Simulation summary

Calculations on rhodarsenide (Rh2As) with DFT-r2SCAN yield a volume of the conventional unit cell (12 atoms) of 172.1 Å³. With r2SCAN+D4, we obtain for (C4H6O4)(Br2) [P-1, triclinic] a volume of the conventional unit cell (Z = 1) of 207.8 Å³.